Calculated properties

- Cu7Pb in I4/mmm: MACE-MPA-0 (machine-learned potential) unit cell volume (16 atoms) 219.3 Å³
- Pd<sub>14</sub>PtZn in Amm2: r²SCAN unit cell volume 476.2 Å³, number of atoms in the cell 32